Simulation summary

r²SCAN gives Sr2Ir2Sn in C2/c a product of resistivity and electron mean free path along the least favourable axis of 122 ×10⁻¹⁶ Ω m².

r²SCAN gives CaLaMg10 in Pmmm, orthorhombic a product of resistivity and electron mean free path along the least favourable axis of 29.8 ×10⁻¹⁶ Ω m².

r²SCAN+rVV10 gives LaYSe2 in R-3m a product of resistivity and electron mean free path along the least favourable axis of 13.8 ×10⁻¹⁶ Ω m².

r²SCAN gives hcp Tl a product of resistivity and electron mean free path along the least favourable axis of 13.3 ×10⁻¹⁶ Ω m².